Calculated properties

We ran r2SCAN shifted to the HSE06 gap on Ba$_{2}$LuO$_{6}$Pa in Fm-3m, No. 225 and found that its optical absorption edge at 10 μm⁻¹ (direct transitions only) is 6.68 eV, its direct optical absorption coefficient α at λ = 589 nm is 0.00 per μm and its ideal PCE at 0.5 μm absorber thickness (direct transitions only) is 0.0 %.

When CaFeO$_{12}$P$_{3}$Sn in R3c, No. 161 is calculated with r2SCAN+U, the Ca-projected ⟨ω$_{ph}$⟩ is 191 cm-1, the Fe-projected ⟨ω$_{ph}$⟩ is 254 cm-1, the Sn-projected ⟨ω$_{ph}$⟩ is 217 cm-1, the P-projected ⟨ω$_{ph}$⟩ is 653 cm-1 and the O-projected ⟨ω$_{ph}$⟩ is 506 cm-1.